Calculations on K2Sn2O3 (R32, no. 155) with DFT-r2SCAN yield a density ρ of 4.06 g cm⁻³, a decomposition energy (negative if stable) of 5 meV per atom and an E_coh of 3.98 eV/atom. As measured, K2Sn2O3 (rhombohedral, R-3m) has a density of 3.98 g/cm³.

Calculations on HfSnS3O (Cm, no. 8) with DFT-r2SCAN yield a density ρ of 5.431 g cm⁻³, a nearest-neighbor distance averaged over all atoms of 2.236 Å, a lattice parameter a of 8.112 Å, a unit cell dimension b of 8.478 Å, a cell parameter along the c axis of 7.304 Å and a cell angle beta (conventional cell) of 94.61 °.

Calculations on Co3NiBeB3 (Pmn2_1, no. 31) with DFT-PBEsol yield a density ρ of 7.40 g cm⁻³ and an electronic density of states at the Fermi level N(E_F) of 0.08 per eV per atom.

With DFT-r2SCAN, we obtain for GdPd2P2 (I4/mmm, no. 139) a density ρ of 8.63 g cm⁻³, a decomposition energy (negative if stable) of 11 meV per atom, an E_coh of 4.81 eV/atom and an electronic density of states at the Fermi level N(E_F) of 0.26 per eV per atom.

With DFT-PBEsol, we obtain for ZnSe (+1.5% (001) biaxial strain) a density ρ of 5.289 g cm⁻³, a nearest-neighbor distance averaged over all atoms of 2.451 Å, a minimum distance from Se to its nearest neighbors of 2.451 Å, a first-shell Se bond distance (max.) of 2.451 Å and a strain along the (001) plane normal of -1.815 %. Experimentally, unstrained ZnSe (zincblende, F-43m) has a density of 5.27 g/cm³.

Calculations on SnO (P2_1/c, no. 14) with rev-vdW-DF2 yield a density ρ of 5.56 g cm⁻³. Measurements on SnO (tetragonal, PbO (red) type, P4/nmm) find a density of 6.4 g/cm³ (X-ray).

With DFT-r2SCAN, we obtain for CsYTe2 (R-3m, no. 166) a density ρ of 4.98 g cm⁻³, a decomposition energy (negative if stable) of -80 meV per atom and an E_coh of 4.00 eV/atom.

Calculations on NaBaSrPt (P3m1, no. 156) with DFT-r2SCAN yield a density ρ of 4.26 g cm⁻³, an E_coh of 3.14 eV/atom and an electronic density of states at the Fermi level N(E_F) of 0.61 per eV per atom.

With r2SCAN+rVV10, we obtain for BeGa2Se4 (I-4, no. 82) a density ρ of 5.00 g cm⁻³, a decomposition energy (negative if stable) of -10 meV per atom and an E_coh of 3.74 eV/atom.

With rev-vdW-DF2, we obtain for TiGeI6 (R-3, no. 148) a density ρ of 4.70 g cm⁻³.

Calculations on Ga(NH3)I3 (R3, no. 146) with r2SCAN+D4 yield a density ρ of 3.52 g cm⁻³ and a decomposition energy (negative if stable) of -22 meV per atom. Experimentally, Ga(NH3)I3 (phase not stated) has a density of 3.635 g/cm³ (powder, 298 K).

Calculations on VNiPt (Imm2, no. 44) with DFT-r2SCAN yield a density ρ of 13.15 g cm⁻³, an E_coh of 5.45 eV/atom and an electronic density of states at the Fermi level N(E_F) of 0.77 per eV per atom.